Computed values

We ran MACE-MPA-0 (machine-learned potential) on FePdNi2 [I4/mmm] and found that its unit cell volume (8 atoms) is 99.37 Å³.
When HfZrNi4Cu6 [Immm] is calculated with vdW-DF2, the unit cell volume is 347.6 Å³, the number of formula units Z is 2 and the volume per atom is 14.48 Å³.
We ran r²SCAN on Bi6MoO12 [R-3] and found that its unit cell volume (hexagonal axes, Z = 3) is 877.2 Å³.
When WCoGe [P-62m] is calculated with PBEsol, the unit cell volume is 118.2 Å³ and the number of formula units Z is 3.
We ran PBEsol on HfZrTiO6 [P3m1] and found that its unit cell volume (9 atoms) is 91.63 Å³ and its volume per atom is 10.18 Å³.
We ran optB88-vdW on hexagonal perovskite caesium magnesium chloride and found that its unit cell volume (Z = 2) is 275.0 Å³ and its volume per atom is 27.50 Å³.
When Ga2N [P2221] is calculated with r²SCAN, the unit cell volume (78 atoms) is 1090 Å³ and the volume per atom is 13.97 Å³.
We ran PBEsol on Ga4NAs2Sb [I-4] and found that its unit cell volume is 327.3 Å³ and its number of atoms in the cell is 16.
We ran PBE on Ni9Se6S2 [Fm-3m] and found that its unit cell volume (68 atoms) is 1131 Å³.
We ran PET-OMat-S (machine-learned potential) on La2Pd2Si3Ge [Amm2] and found that its unit cell volume is 322.6 Å³ and its number of formula units Z is 2.
We ran PET-OMat-S (machine-learned potential) on La2Ni5Cu5 [Amm2] and found that its unit cell volume is 356.4 Å³ and its number of atoms in the cell is 24.
We ran r²SCAN on TaMo4 [R-3m] and found that its unit cell volume (hexagonal axes, Z = 3) is 240.5 Å³ and its volume per atom is 16.03 Å³.
We ran PBE on CsCu3Se2 [P-3m1] and found that its unit cell volume (Z = 1) is 185.8 Å³.
When zinc-blende cadmium(II) selenide is calculated with RPBE, the unit cell volume is 249.5 Å³ and the number of formula units Z is 4.
When NiAl7 [C2/m] is calculated with PBEsol, the unit cell volume is 240.3 Å³ and the number of formula units Z is 2.
We ran PBEsol on ZnGePAs [R3m] and found that its unit cell volume (hexagonal axes) is 253.5 Å³ and its number of atoms in the cell is 12.
When LaZn2 [Imma] is calculated with PBE, the unit cell volume (12 atoms) is 270.2 Å³ and the volume per atom is 22.52 Å³.
We ran LDA on Ti2AlRh [P4/mmm] and found that its unit cell volume (4 atoms) is 57.71 Å³.
We ran PET-OMAD-S (machine-learned potential) on Mo4AsP7 [P3m1] and found that its unit cell volume is 194.6 Å³ and its number of formula units Z is 1.
We ran r²SCAN on BaPd2P4 [I4/mmm] and found that its unit cell volume is 279.3 Å³, its number of atoms in the cell is 14 and its volume per atom is 19.95 Å³.
When La10Ag8ZnPt [I4/mmm] is calculated with SevenNet-0 (machine-learned potential), the unit cell volume is 1102 Å³ and the number of formula units Z is 2.
When InMnF3 [Ama2] is calculated with PET-OMat-S (machine-learned potential) (remark: not the ground state), the unit cell volume is 420.0 Å³ and the number of atoms in the cell is 20.
When RbPaO2S [P4mm] is calculated with r²SCAN, the unit cell volume is 103.2 Å³ and the number of atoms in the cell is 5.
When Co5PdAl6 [Cmmm] is calculated with PBEsol, the unit cell volume (24 atoms) is 282.3 Å³.